First-principles data

Calculations on Cd1 S1 [P3₁21] with Stillinger-Weber (force field) (remark: doubtful) yield a cell volume of 146.0 Å³ and a number of atoms in the cell of 6.
Calculations on Cd1 Pb3 S1 Se3 [R3m] with SevenNet-l3i5 (machine-learned potential) yield a cell volume (hexagonal axes, Z = 3) of 660.7 Å³.
Calculations on Ag1 Au1 La4 Si4 [Cm] with PET-OMAD-S (machine-learned potential) yield a cell volume (20 atoms) of 461.0 Å³.
With HSEsol, we obtain for PtZn7Ag [Fmm2] a cell volume of 515.1 Å³ and a number of atoms in the cell of 36.
With PET-MAD-S 1.6 (machine-learned potential), we obtain for La2 Nb1 S8 Ta1 [C2] a cell volume of 565.6 Å³ and a number of formula units Z of 2.
With GGA-PBEsol, we obtain for As1 Li6 Nb1 O8 [P2] a cell volume (Z = 1) of 142.5 Å³ and a volume per atom of 8.906 Å³.
With r²SCAN, we obtain for Sc2B3C [Cmcm] a cell volume (24 atoms) of 248.6 Å³ and a volume per atom of 10.36 Å³.
With r²SCAN, we obtain for Ac [Fm3̄m] a cell volume of 185.4 Å³ and a number of atoms in the cell of 4.
With r²SCAN, we obtain for Mg2PAs3 [Cmc21] a cell volume of 584.5 Å³ and a number of formula units Z of 4.
With PET-OMat-S (machine-learned potential), we obtain for Ni2GeSi [Pmc21] a cell volume of 103.1 Å³ and a number of atoms in the cell of 8.
With GGA-PBEsol, we obtain for Ga4 In1 P5 [Imm2] a cell volume of 421.5 Å³ and a number of formula units Z of 2.
With r²SCAN, we obtain for Br2 Cu2 I2 Zn1 [P1] a cell volume of 198.5 Å³ and a number of formula units Z of 1.
Calculations on Ta2IrAl3 [P63/mmc] with GGA-PBEsol yield a cell volume (12 atoms) of 181.4 Å³ and a volume per atom of 15.12 Å³.
With r2SCAN+rVV10, we obtain for Au1 La1 Sr1 Te3 [Cmcm] a cell volume of 770.4 Å³ and a number of atoms in the cell of 24.
Calculations on Al1 In2 P1 Te3 [Cm] with HSE yield a cell volume of 435.1 Å³ and a number of formula units Z of 2.
Calculations on Al2 C1 O5 [C2/c] with r2SCAN+rVV10 yield a cell volume (64 atoms) of 647.0 Å³.
With revPBE, we obtain for β-UO₃ [P2₁] (remark: it relaxed far from the starting structure) a cell volume of 709.6 Å³ and a number of atoms in the cell of 40.
With GGA-PBEsol, we obtain for Se6 Sn1 Ta3 [P6₃/mcm] a cell volume (20 atoms) of 465.6 Å³.
Calculations on Mg1 Se5 Te2 Zn6 [R3m] with r²SCAN yield a cell volume (hexagonal axes) of 1047 Å³ and a number of formula units Z of 3.
With r2SCAN+rVV10, we obtain for P2 Pr1 [P2₁/c] a cell volume (12 atoms) of 263.5 Å³.
Calculations on Ca6IrAu [P-31c] with r²SCAN yield a cell volume of 565.1 Å³, a number of formula units Z of 2 and a volume per atom of 35.32 Å³.
Calculations on O1 Pt1 Te1 [P3m1] with r2SCAN+rVV10 yield a cell volume of 49.38 Å³ and a number of atoms in the cell of 3.
Calculations on Si3 Sn1 [P3m1] with PET-OMAD-S (machine-learned potential) yield a cell volume of 92.99 Å³ and a number of formula units Z of 1.
With rVV10, we obtain for C₂₂H₁₆N₂ [P2₁/c] a cell volume of 786.4 Å³ and a number of formula units Z of 2.